Computed values

Task: estimate the r2SCAN+rVV10 result for CaNiGa2 (Cmcm).
Answer: unit cell volume 283.1 Å³ and number of atoms in the cell 16

Task: estimate the vdW-DF result for tetragonal Ba8H2OSb4 (#139).
Answer: unit cell volume (30 atoms) 1087 Å³ and volume per atom 36.23 Å³

Task: estimate the r2SCAN+SOC result for tetragonal Ag2Br3Cl2Cs3 (#139).
Answer: unit cell volume 748.1 Å³ and number of atoms in the cell 20

Task: estimate the GGA-PBEsol result for cubic Si2Ti (#225).
Answer: unit cell volume (Z = 4) 202.6 Å³